Calculated properties

With RPA+ on HSE06's orbitals, we obtain for N migration by the vacancy mechanism in HfO2 (polar orthorhombic, on O's site, paired with a vacancy of O, charge +1) (remark: this method missed its lab check) a migration barrier (along [0 0 1]) of 1.31 eV.
Calculations on Ni2FeGe2As [Pnma, orthorhombic] with DFT-r2SCAN yield a volume of 13.7 Å³/atom.
With DFT-r2SCAN, we obtain for Al2Co2Fe2TiHf [P-4m2, tetragonal] an energy above hull of 56 meV/atom, a cohesive energy of 5.04 eV/atom, a density of 8.38 g/cm³ and a formation energy with spin-orbit coupling of -0.414 eV/atom.
With DFT-HSE06, we obtain for a missing Ag atom in Ga2Ag2Se3S [C2, monoclinic] a transition level above valence band (0/-1) of 0.06 eV and a transition level below conduction band (0/-1) of 1.59 eV.
With DFT-PBEsol, we obtain for Sr8Ir4CoPt3 [R3m] a net magnetic moment of 0.13 μB/atom.
Calculations on Al7Ag2Y2Sr [R-3m, rhombohedral] with DFT-r2SCAN yield a reflectance (450 nm) of 57 %, a reflectance (550 nm) of 60 %, a reflectance (633 nm) of 58 % and a reflectance (650 nm) of 58 %.
Calculations on CuRuY2 [Fm-3m, cubic] with DFT-r2SCAN yield an absorption of a small sphere in water (400 to 700 nm) of 21 μm²/μm³ and an absorption of a small sphere in water (700 to 1350 nm) of 5.8 μm²/μm³.
Calculations on MoY2O5 [Pnma, orthorhombic] with r²SCAN+U and HSE06 yield a highest polar longitudinal frequency of 686 cm-1.
Calculations on WZrCu6S8 [F-43m, cubic] with DFT-r2SCAN yield a static dielectric constant of 6.6.
With DFT-r2SCAN, we obtain for Mo2WTa [Immm, orthorhombic] a density of states within about 0.2 eV of the Fermi level of 0.388 states/eV per atom and a mean Fermi velocity of 7.863 10⁵ m/s.
Calculations on GaCuPdZr [F-43m, cubic] with DFT-r2SCAN yield an absorption of a small sphere in water (400 to 700 nm) of 14 μm²/μm³ and an absorption of a small sphere in water (700 to 1350 nm) of 5.2 μm²/μm³.
With HSE06 + SOC, we obtain for n-type conduction in LuSF [R-3m, rhombohedral] a Seebeck coefficient at 300 K (doping 1e+18 per cm³) of -530 μV/K, a Seebeck coefficient at 300 K (doping 1e+19 per cm³) of -333 μV/K, a Seebeck coefficient at 300 K (doping 1e+20 per cm³) of -152 μV/K and a Seebeck coefficient at 300 K (doping 1e+21 per cm³) of -41 μV/K.
Calculations on Al5RhRu4 [P4/mmm, tetragonal] with DFT-r2SCAN yield a states at the Fermi level of 0.64 per eV per atom.
With DFT-r2SCAN, we obtain for MgLiPS4 [I-4, tetragonal] an energy above hull of 18 meV/atom, a cohesive energy of 3.63 eV/atom and a density of 1.98 g/cm³.
With r²SCAN + SOC, we obtain for n-type conduction in Ga2MgGeN4 [I-42m, tetragonal] a highest power factor over relaxation time (300 K) of 1.9 ×10¹⁰ W/(m K² s), a highest power factor over relaxation time (600 K) of 5.1 ×10¹⁰ W/(m K² s) and a highest power factor over relaxation time (900 K) of 9.2 ×10¹⁰ W/(m K² s).
Calculations on Cd2OS [Cm] with DFT-r2SCAN yield a distance to the next valence band of 0.14 eV.